First-principles data

Ta₄C₂N [R-3m], (10-17) face by r²SCAN => surface energy γ 2.03 J/m²
In₃Ga₃As₂P₄ [I-42d] by r²SCAN => modulus of rigidity (G) 42 GPa, Young's modulus E 105 GPa
Ta2Nb5 [R-3m] by r²SCAN => real relative permittivity (n² − k²) at 633 nm -1.8, imaginary part of the dielectric function at 633 nm 14
KBrO₄ [I4₁/a], (121) face by r²SCAN => vacuum work function 5.47 eV
BaSrGa₂Si₂ [P-3m1] by r²SCAN => a-axis resistivity at 300 K 94 μΩ cm, electrical resistivity along the c axis at 300 K 360 μΩ cm
stannite-type Cu₂ZnGeS₄, -1.5% (001) biaxial strain, out-of-plane dimension fixed by CHGNet 0.3.0 (machine-learned potential) => wavenumber of the lowest-lying optical phonon at the Brillouin zone centre (negative if imaginary) 43.72 1/cm
NaAs₂S₃ [Cm] by r2SCAN+rVV10 shifted to the HSE06 gap => refractive index n along [010] at λ = 589 nm 2.39, n (E ∥ a, λ = 589 nm) 2.51, refractive index at 589 nm for light polarized along c 2.91
PtGa₂V₂Te₇ [R3m], (0001) face by r2SCAN+D4 => surface energy γ 0.13 J/m²